Simulation summary

r2SCAN+U+rVV10 predicts that monoclinic Na3Fe2Br8 in C2/m, monoclinic has a site-resolved magnetic moment (Fe) of 3.75 μB. r2SCAN+rVV10 predicts that rhombohedral Ag3ThBr8 in R-3m, rhombohedral has a site-resolved magnetic moment (Ag) of 0.12 μB. r2SCAN+U+rVV10 predicts that Co2PuCl8 in P-1 has a site-resolved magnetic moment (Pu) of 3.90 μB. r2SCAN predicts that tetragonal Mn2Ni9As in P4/mmm, tetragonal has a site-resolved magnetic moment (Mn) of 3.54 μB. r2SCAN+U+rVV10 predicts that monoclinic RbBiCoCl6 in C2, monoclinic has a site-resolved magnetic moment (Co) of 2.69 μB. r2SCAN gives monoclinic IrPt6Zn in C2/m, monoclinic a site-resolved magnetic moment (Ir) of 0.30 μB. r2SCAN gives tetragonal V5Mn4Ir in P4/mmm, tetragonal a site-resolved magnetic moment (Ir) of -0.16 μB. r2SCAN predicts that Ag6(AsF6)F6 in R-3 has a site-resolved magnetic moment (Ag) of 0.11 μB. r2SCAN gives triclinic Rh3PtSn in P-1, triclinic a site-resolved magnetic moment (Pt) of 0.13 μB. r2SCAN predicts that tetragonal MgMnPt6 in P4/mmm, tetragonal has a site-resolved magnetic moment (Mn) of 4.06 μB. r2SCAN+rVV10 gives monoclinic K2NaRuCl6 in C2/m, monoclinic a site-resolved magnetic moment (Ru) of 0.74 μB. r2SCAN predicts that tetragonal Zr2Ni9Cu in P4/mmm, tetragonal has a site-resolved magnetic moment (Zr) of -0.04 μB and a site-resolved magnetic moment (Cu) of 0.05 μB. r2SCAN gives U2W3Si4 in P21/c a site-resolved magnetic moment (U) of 1.92 μB. r2SCAN gives orthorhombic NiPt3Ga in Cmcm, orthorhombic a site-resolved magnetic moment (Ni) of 0.88 μB. r2SCAN gives cubic CoPt6Cu in Fm-3m, cubic a site-resolved magnetic moment (Co) of 2.30 μB, a site-resolved magnetic moment (Pt) of 0.14 μB and a site-resolved magnetic moment (Cu) of -0.05 μB. r2SCAN predicts that KCuAm2S4 in Cmcm has a site-resolved magnetic moment (Cu) of -0.15 μB and a site-resolved magnetic moment (Am) of 5.93 μB. r2SCAN predicts that monoclinic Cs3K2OsO6 in C2/m, monoclinic has a site-resolved magnetic moment (Os) of 0.43 μB. r2SCAN predicts that tetragonal Ti2MnFeIr2Al2 in P-4m2, tetragonal has a site-resolved magnetic moment (Ti) of 0.08 μB, a site-resolved magnetic moment (Mn) of 3.49 μB and a site-resolved magnetic moment (Fe) of -1.83 μB. r2SCAN predicts that Li2MnTiSe4 in P2/m has a site-resolved magnetic moment (Mn) of 4.24 μB and a site-resolved magnetic moment (Ti) of 0.40 μB. r2SCAN gives hexagonal ZrCu3Al2 in P6/mmm, hexagonal a site-resolved magnetic moment (Zr) of 0.26 μB. r2SCAN+rVV10 gives trigonal AmSn3I8 in P3m1, trigonal a site-resolved magnetic moment (Am) of 6.69 μB. r2SCAN predicts that rhombohedral Y3Mn2Co7 in R-3m, rhombohedral has a site-resolved magnetic moment (Mn) of 3.38 μB. r2SCAN+U gives monoclinic Na2CuV2O4F6·2H2O in P21/c, monoclinic a site-resolved magnetic moment (Cu) of 0.75 μB. r2SCAN gives ZrTiCoPd in P4mm a site-resolved magnetic moment (Ti) of -0.28 μB, a site-resolved magnetic moment (Co) of 1.33 μB and a site-resolved magnetic moment (Pd) of -0.05 μB. r2SCAN+U predicts that Sr2PuVO6 in P21/c has a site-resolved magnetic moment (Pu) of 3.51 μB and a site-resolved magnetic moment (V) of 0.84 μB. r2SCAN gives monoclinic Ta3Fe in P21/m, monoclinic a site-resolved magnetic moment (Fe) of 0.56 μB. r2SCAN+U gives Sr3Co2RuO9 in P1 a site-resolved magnetic moment (Ru) of 1.05 μB. r2SCAN predicts that Sc12Ni6Au in Im-3 has a site-resolved magnetic moment (Sc) of 0.08 μB and a site-resolved magnetic moment (Ni) of 0.05 μB. r2SCAN gives MoCoGe in Pnma a site-resolved magnetic moment (Mo) of 0.31 μB and a site-resolved magnetic moment (Co) of 0.72 μB. r2SCAN+rVV10 gives monoclinic MgPu2Cl6 in C2/m, monoclinic a site-resolved magnetic moment (Pu) of 5.16 μB. r2SCAN+rVV10 gives rhombohedral K4UNp3S8 in R-3m, rhombohedral a site-resolved magnetic moment (U) of 2.55 μB and a site-resolved magnetic moment (Np) of 3.68 μB. r2SCAN predicts that hexagonal Rb2NpSi3O9 in P63/m, hexagonal has a site-resolved magnetic moment (Np) of 2.61 μB.